{"compound": "monoclinic Sb2S3", "space_group": "#12", "method": "r²SCAN+rVV10", "splitting of the top two valence bands [eV]": 0.18}
{"compound": "orthorhombic Ba2LaAlTe5", "space_group": "#36", "method": "r²SCAN+rVV10", "incompressibility [GPa]": 31}
{"compound": "BeHg4SSe4", "space_group": "R3m", "method": "r²SCAN", "wavenumber of the lowest-lying optical phonon at the Brillouin zone centre (negative if imaginary) [1/cm]": 14.33}
{"compound": "Pt3Ga2Si4", "space_group": "Pmmn", "system": "(101) surface", "method": "r²SCAN", "workfunction [eV]": 4.85}
{"compound": "orthorhombic FeSeO4", "space_group": "#31", "method": "TASK", "remark": "not the ground state", "largest atomic spin magnetic moment [Bohr magnetons]": 3.767}
{"compound": "monoclinic Rb3VO(CO3)(O2)2", "space_group": "#8", "method": "r²SCAN", "largest ω_LO among the polar modes [1/cm]": 1619}
{"compound": "monoclinic LiSePS", "space_group": "#6", "method": "PET-MAD-S 1.6 (machine-learned potential)", "mean atomic volume [Å³ per atom]": 19.6}
{"compound": "monoclinic Sr8As2N3", "space_group": "#12", "method": "r²SCAN+rVV10", "plasma frequency ω_p [eV]": 0.96, "Fermi velocity v_F (rms) [×10⁵ m/s]": 3.16, "ρ·λ [×10⁻¹⁶ Ω m²]": 200, "lowest plasma frequency ω_p [eV]": 0.78, "largest intraband plasma frequency [eV]": 1.14, "ρ_0λ along the best axis [×10⁻¹⁶ Ω m²]": 119}
{"compound": "orthorhombic Sr4GaSi3", "space_group": "#25", "method": "r²SCAN", "NN Si–Si separation [angstrom]": 2.51, "nearest-neighbour bond length d(Ga–Si) [angstrom]": 2.55, "nearest-neighbour bond length d(Sr–Si) [angstrom]": 3.28, "nearest-neighbour bond length d(Sr–Ga) [angstrom]": 3.29}
{"compound": "rhombohedral LaYCo6", "space_group": "#160", "method": "r²SCAN", "enthalpy of formation [eV per atom]": -0.01}
{"compound": "tetragonal Ni2PtCu", "space_group": "#139", "method": "r²SCAN", "incompressibility [GPa]": 213}
{"compound": "amorphous SiO2–BiMn interface", "method": "r²SCAN with HSE06 band edges", "remark": "a learned potential made the glass; doubtful", "hole barrier height [eV]": 5.31}
{"compound": "monoclinic Ti6Ga5Al", "space_group": "#12", "method": "r²SCAN", "titanium 3d density of states at the Fermi energy per eV per titanium atom": 1.05, "gallium 4s density of states at the Fermi energy per eV per gallium atom": 0.008, "gallium 4p density of states at the Fermi energy per eV per gallium atom": 0.15, "aluminum 3p density of states at the Fermi energy per eV per aluminum atom": 0.13}
{"compound": "L10 PdAg", "method": "r²SCAN", "incompressibility [GPa]": 140}
{"compound": "TiAs2Te6", "space_group": "C2/m", "method": "HSE", "calculated band-gap energy [eV]": 0.00}
{"compound": "TiAl(101) [P4/mmm]/YOF(0001) [R-3m] interface", "method": "r²SCAN+rVV10", "remark": "this method failed a lab check: work of separation", "work of separation [J/m²]": 0.55}
{"compound": "tetragonal Sc2TaRu5Si2", "space_group": "#127", "system": "Mössbauer signal from 99Ru nuclei", "method": "r²SCAN", "mean isomer shift δ with respect to metallic ruthenium [mm/s]": -0.24}
{"compound": "trigonal Rb3PbGe2Cl9", "space_group": "#164", "method": "r²SCAN+rVV10", "nearest-neighbour bond length d(Ge–Cl) [angstrom]": 2.57, "nearest-neighbour bond length d(Pb–Cl) [angstrom]": 2.80, "nearest-neighbour bond length d(Rb–Cl) [angstrom]": 3.58}
{"compound": "tetragonal BaLaTi2O6", "space_group": "#123", "method": "r²SCAN+U", "number of 3d electrons per titanium atom in filled states": 2.0, "barycentre of the filled part of the Ti 3d band referenced to the Fermi energy [eV]": -5.31, "number of 2p electrons per oxygen atom in filled states": 5.0, "barycentre of the filled part of the O 2p band referenced to the Fermi energy [eV]": -5.45}
{"compound": "monoclinic Al2Te2BrI", "space_group": "#8", "method": "r²SCAN+D3(BJ)", "enthalpy of formation [eV per atom]": -0.86}
{"compound": "orthorhombic PdBi", "space_group": "#36", "method": "r²SCAN", "number of 4d electrons per palladium atom in filled states": 9.4, "barycentre of the filled part of the Pd 4d band referenced to the Fermi energy [eV]": -3.01, "number of 6s electrons per bismuth atom in filled states": 1.9, "barycentre of the filled part of the Bi 6s band referenced to the Fermi energy [eV]": -10.94, "number of 6p electrons per bismuth atom in filled states": 3.0, "barycentre of the filled part of the Bi 6p band referenced to the Fermi energy [eV]": -3.46}
{"compound": "NaY(IO3)4", "space_group": "Cc", "method": "r²SCAN + SOC", "spin splitting of the valence band [meV]": 9, "spin splitting Δ_CB [meV]": 17, "coefficient α of the linear-in-k spin splitting in the conduction band [eV Å]": 0.17}
{"compound": "monoclinic HgGe3Si4As2", "space_group": "#5", "method": "G0W0 with spin-orbit coupling", "calculated band-gap energy [eV]": 1.00}
{"compound": "triclinic SrZr(PO4)2", "space_group": "#2", "method": "r²SCAN", "incompressibility [GPa]": 71}
{"compound": "KTlO2", "space_group": "P-3m1", "method": "PET-MAD-S 1.6 (machine-learned potential)", "wavenumber of the lowest-lying optical phonon at the Brillouin zone centre (negative if imaginary) [1/cm]": 72.79, "isotropic average of the lattice thermal conductivity tensor at 300 K [W/(m·K)]": 5.454, "phonon thermal conductivity perpendicular to the c-axis at 300 K [W/(m·K)]": 5.555, "lattice thermal conductivity parallel to c (300 K) [W/(m·K)]": 5.253, "Tr(κ_L)/3 at 300 K with zero isotopic mass variance [W/(m·K)]": 5.467}
{"compound": "rhombohedral Bi2Ge3Te6", "space_group": "#166", "system": "hole carriers", "method": "r²SCAN + SOC", "remark": "The undoped crystal's own electrons and holes change the coefficient by 10 μV/K or more up to 10¹⁸ per cm³ at 300 K, up to 10²⁰ at 600 K and up to 10²⁰ at 900 K, and the second set's often at heavier doping and lower temperature too. Those values hang on the gap, and on giving electrons and holes the same relaxation time. r2SCAN usually makes a gap too narrow. HSE06 gives these bands a gap of 0.19 eV", "S (300 K, doping 1e+18 cm⁻³) [μV K⁻¹]": 260, "S (300 K, doping 1e+19 cm⁻³) [μV K⁻¹]": 299, "S (300 K, doping 1e+20 cm⁻³) [μV K⁻¹]": 171}
{"compound": "scheelite-type ZrSiO4", "system": "Fe on the Si site, substitution level 1/8", "method": "N12", "remark": "doubtful: it includes the strain energy of another functional's geometry", "energy of substitution [eV]": 7.05}
{"compound": "orthorhombic MnSeO4", "space_group": "#62", "method": "r²SCAN+U", "elastic stiffness C44 [GPa]": 33.2, "elastic stiffness C55 [GPa]": 28.8, "elastic stiffness C66 [GPa]": 37.5}
{"compound": "Rh5Al", "space_group": "Cmmm", "method": "r²SCAN", "real part of the dielectric constant at a wavelength of 633 nm": -20, "ε_2 at 633 nm": 33}
{"compound": "monoclinic ordered Hf0.5Ti0.5Pt5", "space_group": "#12", "method": "GGA-PBEsol", "enthalpy of formation [eV per atom]": -0.68}
{"compound": "trigonal Cu2InGaO4", "space_group": "#164", "method": "r²SCAN", "mean atomic volume [Å³ per atom]": 12.3}
{"compound": "Rb2Cu2AuBr6", "space_group": "C2/m", "method": "r²SCAN+rVV10", "magnitude of C_Q(Cu) [MHz]": 34.7, "Cu NQR frequency ν_NQR (highest line) [MHz]": 18.0}